When MgAs2Te4 (space group R-3m) is calculated with HSE06, the computed smallest valence-to-conduction band separation at the same k-point is 1.11 eV.
When Sc6RuTe2 (space group P-62m) (-2.25% uniaxial strain along [1-100]) is calculated with r2SCAN, the E_strain is -1.260 meV atom⁻¹ and the uniaxial stress σ (positive in tension) is -1.023 GPa.
We ran r²SCAN+U on Mg6FeVO8 (space group Cmmm) and found that its B0 is 171 GPa.
We ran r²SCAN + SOC on Mn2NbSi (space group Fm-3m) and found that its manganese orbital moment m_orb for S ∥ a is 0.008 μ_B, its niobium orbital moment m_orb for S ∥ a is -0.019 μ_B and its silicon orbital moment m_orb for S ∥ a is 0.002 μ_B.
We ran r²SCAN+D3(BJ) on Na2YScSeS3 (space group Pm) (remark: doubtful) and found that its electron effective mass is 0.67 m0.
We ran r²SCAN+rVV10 on Sr2CaBiN (space group P4/mmm) and found that its root mean square atomic displacement (Sr, ∥ c, 298 K) is 0.110 Å, its u_rms of Sr perpendicular to c at 298 K is 0.094 Å, its root mean square atomic displacement (Ca, ∥ c, 298 K) is 0.083 Å, its u_rms of Ca perpendicular to c at 298 K is 0.129 Å, its root mean square atomic displacement (Bi, ∥ c, 298 K) is 0.088 Å and its u_rms of Bi perpendicular to c at 298 K is 0.101 Å.
We ran r2SCAN on Sr2RhTiO6 (space group Fm-3m) and found that its reflectance at 450 nm is 25 %, its reflectance at 550 nm is 21 %, its reflectance at 633 nm is 19 % and its reflectance at 650 nm is 18 %.
We ran r2SCAN on the (111) surface of LaY7O12 (space group I212121) (ending in 2 O over 4 O, 2 O and 4 O, from the bulk band edges) and found that its surface ionization potential (IP) is 5.89 eV.
When the vacancy-N pair (V_Mg–N_O) in MgO is calculated with PBE0 (remark: N_O–v_Mg(+3) can rearrange into a lower defect; N_O–v_Mg can rearrange into a lower defect), the binding energy (positive = bound) for N_O^3+ + V_Mg^0 → (N_O-V_Mg)^3+ is 5.15 eV.
We ran r²SCAN+D3(BJ) on As4Se3Te3 (space group Cm) (-2% biaxial strain in the (100) plane) and found that its cell length a is 20.00 Å, its cell length b is 3.826 Å, its lattice parameter c is 6.637 Å, its theoretical density is 6.053 g/cc, its mean nearest-neighbor separation is 2.682 Å and its minimum first-shell distance around Se is 2.515 Å.
We ran HSE06 on Fr2OsBr6 (space group Fm-3m) and found that its computed smallest valence-to-conduction band separation at the same k-point is 1.50 eV.
When BeMg3STe3 (space group R3m) is calculated with PET-OMat-S (machine-learned potential), the formation energy from the elements is -0.82 eV/atom.
When Sc3NiIr2 (space group P4/mmm) is calculated with r2SCAN, the DOS at EF is 0.45 per eV per atom.
When interstitial Hf (Hf_i) in Hf2N2S (space group P-3m1) (under the most favorable growth conditions for the defect) is calculated with r²SCAN with HSE06 band edges (remark: further charges may be stable), the defect formation energy ΔHD,q (q = +4, EF = EV) is 2.37 eV, the defect formation energy ΔHD,q (q = +3, EF = EV) is 2.92 eV, the defect formation energy ΔHD,q (q = +2, EF = EV) is 3.52 eV, the defect formation energy ΔHD,q (q = +1, EF = EV) is 4.82 eV and the defect formation energy ΔHD,q (q = 0, EF = EV) is 6.10 eV.
We ran r2SCAN on CsS2IO8 (space group C2/m) and found that its electron DOS effective mass is 2.4 m0, its effective conduction band density of states (300 K) is 9.6e+19 cm⁻³, its spacing of the two lowest CBs is 0.65 eV, its hole effective mass mh* is 7.5 m0, its mh* (DOS) is 12 m0 and its VB effective density of states at 300 K is 1e+21 cm⁻³.
When La2Rh2In3 (space group C2/m) is calculated with r2SCAN, the bare Drude plasma energy is 3.47 eV, the minimum unscreened ħω_p over polarizations is 2.96 eV, the energy of the lowest-lying plasmon is 12.08 eV, the total solar absorptance of an opaque surface is 44 %, the luminous transmittance of a 10 nm thick film is 23 % and the hyperbolic bandwidth is 0.00 eV.